Simulation summary

compound & symmetry & functional & result \\
\hline
CaCr$_{2}$Al$_{10}$ & P4/nmm & r²SCAN & energy above hull 16 meV/atom; cohesive energy 3.65 eV/atom; states at Fermi level 0.39 per eV per atom; unenhanced Sommerfeld coefficient 11.8 mJ/(mol K²); density 3.18 g/cm³ \\
Sr$_{3}$Zn$_{2}$In$_{3}$ & Cmcm & r²SCAN & energy above hull 23 meV/atom; cohesive energy 2.40 eV/atom; states at Fermi level 0.68 per eV per atom; unenhanced Sommerfeld coefficient 12.80 mJ/(mol K²); density 5.31 g/cm³ \\
Cu$_{8}$Au$_{3}$ & C2/m & r²SCAN & energy above hull 8 meV/atom; cohesive energy 3.80 eV/atom; states at Fermi level 0.28 per eV per atom; unenhanced Sommerfeld coefficient 7.3 mJ/(mol K²); density 12.57 g/cm³; formation energy with spin-orbit coupling -0.047 eV/atom \\
La12Co5Zn & Immm & r²SCAN & energy above hull 44 meV/atom; cohesive energy 4.06 eV/atom; states at Fermi level 0.69 per eV per atom; unenhanced Sommerfeld coefficient 29.3 mJ/(mol K²); density 6.79 g/cm³ \\
Ba5Zn4In & P4/mmm & r²SCAN & energy above hull 50 meV/atom; cohesive energy 2.08 eV/atom; states at Fermi level 0.68 per eV per atom; unenhanced Sommerfeld coefficient 16.0 mJ/(mol K²); density 5.07 g/cm³ \\
Hf3RuAl3Ge2 & P-62m & r²SCAN & energy above hull 74 meV/atom; cohesive energy 5.53 eV/atom; states at Fermi level 0.50 per eV per atom; unenhanced Sommerfeld coefficient 10.71 mJ/(mol K²); density 9.41 g/cm³; formation energy with spin-orbit coupling -0.652 eV/atom \\
CaCuAu & P-6m2 & r²SCAN & energy above hull 83 meV/atom; cohesive energy 3.62 eV/atom; states at Fermi level 0.35 per eV per atom; unenhanced Sommerfeld coefficient 2.46 mJ/(mol K²); density 7.93 g/cm³; formation energy with spin-orbit coupling -0.494 eV/atom \\
Pd$_{9}$Ga$_{2}$Te & P4/mmm & r²SCAN & energy above hull 59 meV/atom; cohesive energy 4.11 eV/atom; states at Fermi level 0.66 per eV per atom; unenhanced Sommerfeld coefficient 18.7 mJ/(mol K²); density 11.08 g/cm³; formation energy with spin-orbit coupling -0.368 eV/atom \\
Sr2Au3Ga5 & Ibam & r²SCAN & energy above hull 0.0 meV/atom; cohesive energy 3.42 eV/atom; states at Fermi level 0.36 per eV per atom; unenhanced Sommerfeld coefficient 8.6 mJ/(mol K²); density 8.75 g/cm³; formation energy with spin-orbit coupling -0.632 eV/atom \\
Ti$_{5}$Rh$_{4}$Au & Pmmm & r²SCAN & energy above hull 25 meV/atom; cohesive energy 5.58 eV/atom; states at Fermi level 0.81 per eV per atom; unenhanced Sommerfeld coefficient 19.2 mJ/(mol K²); density 9.27 g/cm³; formation energy with spin-orbit coupling -0.728 eV/atom \\
VWCo6 & P-6m2 & r²SCAN & energy above hull 74 meV/atom; cohesive energy 5.09 eV/atom; states at Fermi level 0.28 per eV per atom; unenhanced Sommerfeld coefficient 5.20 mJ/(mol K²); density 11.05 g/cm³; formation energy with spin-orbit coupling 0.035 eV/atom \\
Ti$_{12}$Sb$_{3}$Te & Pmmm & r²SCAN & energy above hull 18 meV/atom; cohesive energy 4.56 eV/atom; states at Fermi level 0.74 per eV per atom; unenhanced Sommerfeld coefficient 28.0 mJ/(mol K²); density 6.24 g/cm³; formation energy with spin-orbit coupling -0.423 eV/atom \\
ScPd6Pb & P4/mmm & r²SCAN & energy above hull 0.0 meV/atom; cohesive energy 4.53 eV/atom; states at Fermi level 0.29 per eV per atom; unenhanced Sommerfeld coefficient 5.52 mJ/(mol K²); density 11.35 g/cm³; formation energy with spin-orbit coupling -0.582 eV/atom \\
Sr$_{3}$AgGa$_{2}$ & Cmmm & r²SCAN & energy above hull 91 meV/atom; cohesive energy 2.66 eV/atom; states at Fermi level 0.58 per eV per atom; unenhanced Sommerfeld coefficient 8.16 mJ/(mol K²); density 4.82 g/cm³ \\
Ta$_{4}$Au$_{2}$CN & P$\bar{3}$m1 & r²SCAN & energy above hull 103 meV/atom; cohesive energy 6.94 eV/atom; states at Fermi level 0.43 per eV per atom; unenhanced Sommerfeld coefficient 8.08 mJ/(mol K²); density 16.23 g/cm³; formation energy with spin-orbit coupling -0.564 eV/atom \\
MnRuP & P2$_{1}$/c & r²SCAN & energy above hull 212 meV/atom; cohesive energy 4.77 eV/atom; states at Fermi level 0.61 per eV per atom; unenhanced Sommerfeld coefficient 4.29 mJ/(mol K²); density 8.23 g/cm³ \\
Ti$_{4}$Ta$_{2}$C$_{3}$P$_{3}$ & C2/c & r²SCAN & energy above hull 0.0 meV/atom; cohesive energy 6.73 eV/atom; states at Fermi level 0.29 per eV per atom; unenhanced Sommerfeld coefficient 8.3 mJ/(mol K²); density 7.34 g/cm³; formation energy with spin-orbit coupling -1.092 eV/atom \\
MgPt$_{6}$Zn$_{8}$ & R$\bar{3}$ & r²SCAN & energy above hull 99 meV/atom; cohesive energy 3.67 eV/atom; states at Fermi level 0.35 per eV per atom; unenhanced Sommerfeld coefficient 12.3 mJ/(mol K²); density 11.71 g/cm³; formation energy with spin-orbit coupling -0.474 eV/atom \\
Hf3Ti4Bi2 & C2/m & r²SCAN & energy above hull 88 meV/atom; cohesive energy 4.79 eV/atom; states at Fermi level 0.68 per eV per atom; unenhanced Sommerfeld coefficient 14.31 mJ/(mol K²); density 10.26 g/cm³; formation energy with spin-orbit coupling -0.053 eV/atom \\
ScPd$_{5}$Ga$_{2}$ & I4/mmm & r²SCAN & energy above hull 0.0 meV/atom; cohesive energy 4.55 eV/atom; states at Fermi level 0.23 per eV per atom; unenhanced Sommerfeld coefficient 4.40 mJ/(mol K²); density 9.88 g/cm³ \\
HfNiB3 & Cmcm & r²SCAN & energy above hull 97 meV/atom; cohesive energy 6.56 eV/atom; states at Fermi level 0.27 per eV per atom; unenhanced Sommerfeld coefficient 3.20 mJ/(mol K²); density 9.67 g/cm³; formation energy with spin-orbit coupling -0.644 eV/atom \\
V$_{4}$GePN$_{2}$ & P$\bar{6}$m2 & r²SCAN & energy above hull 108 meV/atom; cohesive energy 5.35 eV/atom; states at Fermi level 0.62 per eV per atom; unenhanced Sommerfeld coefficient 11.76 mJ/(mol K²); density 6.08 g/cm³ \\
Sc$_{2}$Ni$_{12}$Si$_{7}$ & P$\bar{3}$ & r²SCAN & energy above hull 12 meV/atom; cohesive energy 5.25 eV/atom; states at Fermi level 0.29 per eV per atom; unenhanced Sommerfeld coefficient 14.3 mJ/(mol K²); density 6.43 g/cm³ \\
SrLa$_{3}$Pd$_{8}$ & R3m & r²SCAN & energy above hull 36 meV/atom; cohesive energy 4.64 eV/atom; states at Fermi level 0.45 per eV per atom; unenhanced Sommerfeld coefficient 12.7 mJ/(mol K²); density 9.37 g/cm³ \\
Y$_{3}$Rh$_{2}$Zn$_{9}$ & Immm & r²SCAN & energy above hull 32 meV/atom; cohesive energy 3.10 eV/atom; states at Fermi level 0.56 per eV per atom; unenhanced Sommerfeld coefficient 18.5 mJ/(mol K²); density 7.31 g/cm³ \\
ScFeP & Pnma & r²SCAN & energy above hull 62 meV/atom; cohesive energy 5.09 eV/atom; states at Fermi level 0.19 per eV per atom; unenhanced Sommerfeld coefficient 1.38 mJ/(mol K²); density 5.05 g/cm³ \\
Ba$_{2}$NiRhZn$_{6}$ & R$\bar{3}$m & r²SCAN & energy above hull 2 meV/atom; cohesive energy 2.62 eV/atom; states at Fermi level 0.40 per eV per atom; unenhanced Sommerfeld coefficient 9.4 mJ/(mol K²); density 6.44 g/cm³ \\
MgTiPd$_{2}$ & Fm$\bar{3}$m & r²SCAN & energy above hull 28 meV/atom; cohesive energy 4.26 eV/atom; states at Fermi level 0.75 per eV per atom; unenhanced Sommerfeld coefficient 7.04 mJ/(mol K²); density 7.57 g/cm³ \\
KTi6S8 & P-3, No. 147 & r²SCAN & energy above hull 0.0 meV/atom; cohesive energy 5.18 eV/atom; states at Fermi level 0.44 per eV per atom; unenhanced Sommerfeld coefficient 15.8 mJ/(mol K²); density 3.62 g/cm³ \\
Hf$_{2}$WFe$_{5}$B$_{2}$ & P4/mbm & r²SCAN & energy above hull 160 meV/atom; cohesive energy 5.88 eV/atom; states at Fermi level 0.09 per eV per atom; unenhanced Sommerfeld coefficient 2.2 mJ/(mol K²); density 12.17 g/cm³; formation energy with spin-orbit coupling -0.243 eV/atom \\
Tl$_{3}$Mn$_{2}$ZrSe$_{6}$ & C2/m & r2SCAN+rVV10 & energy above hull 20 meV/atom; cohesive energy 3.90 eV/atom; states at Fermi level 0.31 per eV per atom; unenhanced Sommerfeld coefficient 8.8 mJ/(mol K²); density 7.21 g/cm³; formation energy with spin-orbit coupling -0.852 eV/atom \\
RbTl$_{2}$Cu$_{2}$Br$_{7}$ & R32 & r2SCAN+rVV10 & energy above hull 131 meV/atom; cohesive energy 2.75 eV/atom; states at Fermi level 0.46 per eV per atom; unenhanced Sommerfeld coefficient 13.0 mJ/(mol K²); density 4.73 g/cm³; formation energy with spin-orbit coupling -0.711 eV/atom \\